- arsenopyrite-type CoSb2, temperature: 300: r2SCAN+rVV10 four-phonon scattering rate of heat-carrying phonons normalized to their total rate at room temperature (Boltzmann equation, r2SCAN functional) 3.2 %, thermal-conductivity-weighted median phonon mean free path at room temperature from r2SCAN BTE calculations 90.0 nm